Simulation summary

We ran self-consistent phonons (a learned potential corrected by r2SCAN+rVV10, on DFT's structure as the potential relaxed it when warm) on CsAl3F10 (Immm) (temperature: 300) and found that its lowest static frequency in the superlattice at 300 K by SCPH in a potential corrected to r2SCAN is 36 cm⁻¹, its static frequency of the lowest optical mode at Γ at 300 K by SCPH in a potential corrected to r2SCAN is 40 cm⁻¹, its anharmonicity σ, with zero-point motion, at 300 K by SCPH in a potential corrected to r2SCAN is 0.23, its volume at 300 K by SCPH in a potential corrected to r2SCAN is 13.11 Å³ per atom, its vibrational free energy at 300 K by SCPH in a potential corrected to r2SCAN is 35.9 meV per atom and its vibrational entropy at 300 K by SCPH in a potential corrected to r2SCAN is 284 J/(mol K).

When cubic cesium silicofluoride (Cs2SiF6) (Fm-3m, No. 225) (temperature: 300) is calculated with self-consistent phonons (a learned potential corrected by r2SCAN, on DFT's structure as the potential relaxed it when warm), the lowest static frequency in the superlattice at 300 K by SCPH in a potential corrected to r2SCAN is 24 cm⁻¹, the static frequency of the softest mode that doubles the cell at 300 K by SCPH in a potential corrected to r2SCAN is 32 cm⁻¹, the static frequency of the lowest optical mode at Γ at 300 K by SCPH in a potential corrected to r2SCAN is 62 cm⁻¹, the anharmonicity σ at 300 K by SCPH in a potential corrected to r2SCAN is 0.25, the vibrational free energy at 300 K by SCPH in a potential corrected to r2SCAN is 6.2 meV per atom and the vibrational entropy at 300 K by SCPH in a potential corrected to r2SCAN is 260.1 J/(mol K).